Simulation summary

- hexagonal Sc2Co12P7 (space group No. 174): DFT-r2SCAN E_form -0.7 eV per atom
- tetragonal NiIr2Cu (space group No. 99): DFT-r2SCAN electric field gradient asymmetry η at the nickel nucleus 0.00, EFG tensor eigenvalue V_zz for Cu 0.79 ×10²¹ V/m², electric field gradient asymmetry η at the copper nucleus 0.00
- trigonal Hf2NbC3 (space group No. 164), uniaxial [0001] strain of +1.6%: r2SCAN+SOC V/N 12 Å^3/atom
- Y2RuZn2 (space group I4/mmm), on the lattice of Sc2RuZn2: DFT-r2SCAN mean density of states in a window of roughly ±0.2 eV centred on E_F 0.348 states/eV per atom, unscreened plasma energy averaged over polarisation directions 4.556 eV, in-plane Drude plasma frequency 3.668 eV, Drude plasma energy ħω_p along the c axis 5.947 eV, bulk resistivity × MFP, directional mean 16.13 10⁻¹⁶ Ω m², basal-plane resistivity scaling figure of merit (ρ_0λ) 24.97 10⁻¹⁶ Ω m²
- CaLa2SbN (space group P4/mmm): r2SCAN+rVV10 position of the reflectivity dip 570 nm, R at the reflectance dip 12 %
- orthorhombic lithium trisilicate (Li2Si3O7) (space group No. 57): DFT-r2SCAN Si 3p orbital occupancy per atom 0.9, occupied Si 3p band centre relative to the VBM -4.52 eV, O 2p orbital occupancy per atom 5.2, occupied O 2p band centre relative to the VBM -2.57 eV
- orthorhombic IrPd2Al2 (space group No. 65): DFT-r2SCAN EFG tensor eigenvalue V_zz for Pd 2.09 ×10²¹ V/m², electric field gradient asymmetry η at the palladium nucleus 0.85, unsigned quadrupole coupling constant (QCC) of Pd 33.4 MHz, position of the highest-frequency peak in the palladium NQR spectrum 9.06 MHz, EFG tensor eigenvalue V_zz for Al -0.08 ×10²¹ V/m²
- monoclinic SrLa2YSe4 (space group No. 10): r2SCAN+rVV10 modulus of rigidity (G) 38.1 GPa, elastic modulus 96.8 GPa, Poisson ratio (ν) 0.27, density 5.86 g cm⁻³, bulk modulus 70.0 GPa, universal elastic anisotropy (A_U) 2.2
- triclinic RbLi2InBr5Cl (space group No. 1), 4 GPa: DFT-r2SCAN ε_s 6
- orthorhombic Ga5AlP5Sb (space group No. 25), Sn_P (site 2 of 5), x_Sn = 10%: DFT-HSE06 (remark: doubtful: the k-mesh, or the interpolation on it, may be too coarse) computed widest gap in the density of states around E_F 0.951 eV
- hexagonal CaGa2P2 (space group No. 194): r2SCAN shifted to the HSE06 gap long-wavelength limit of the optical refractive index n_∞ 3.19, optical dielectric constant 10.2, refractive index at 589 nm 3.71, static electronic birefringence 0.107, birefringence at 589 nm 0.364, direct-transition absorption onset at α = 1 × 10⁴ cm⁻¹ 1.82 eV
- Li3Al2 (space group R-3m): MS2 E_form -0.2 eV per atom
- tetragonal VIr2Pt (space group No. 123): DFT-r2SCAN on-site magnetic moment m_V 1.02 μ_B, on-site magnetic moment m_Ir -0.18 μ_B, on-site magnetic moment m_Pt -0.04 μ_B
- monoclinic ScB3N4 (space group No. 6): PET-MAD-S 1.6 (machine-learned potential) V/N 8 Å^3/atom
- GaAlTe2 (space group P-6m2): r2SCAN with spin–orbit coupling (remark: The undoped crystal's own electrons and holes change the coefficient by 10 μV/K or more up to 10¹⁸ per cm³ at 900 K, and the second set's often at heavier doping and lower temperature too. Those values hang on the gap, and on giving electrons and holes the same relaxation time. r2SCAN usually makes a gap too narrow. HSE06 gives these bands a gap of 1.10 eV) intrinsic S at T = 600 K (DOS scattering model) 416 μV/K, intrinsic S at T = 900 K (DOS scattering model) 250 μV/K
- rhombohedral SrBi2FeO6 (space group No. 146): DFT-HSE06 computed energy gap 0.5 eV